DFT results

crystal & symmetry & system & functional & remark & result \\
\hline
monoclinic SrLa2TeO7 & P21/c & - & r2SCAN & - & energy above the ground-state hull 0.0 meV atom⁻¹; cohesive energy of the solid 5.75 eV/atom; theoretical density 6.34 g/cc; formation energy E_f calculated with spin–orbit coupling (SOC) -2.849 eV/atom \\
rhombohedral KRhF6 & R-3 & - & r2SCAN & - & nearest-neighbour bond length d(Rh–F) 1.87 angstrom; nearest-neighbour bond length d(K–F) 2.83 angstrom \\
GdP5 & P21/m & at 300 K & r2SCAN & - & lattice contribution to the thermal conductivity parallel to a 5.4 W m-1 K-1; phonon thermal conductivity along b 8.5 W m-1 K-1; κ_ph ∥ c 7.4 W m-1 K-1 \\
C6H9GaF3NO & P21/c & - & r2SCAN+D3(BJ) & doubtful & directionally averaged hole effective mass (harmonic mean) 3.637 m_e \\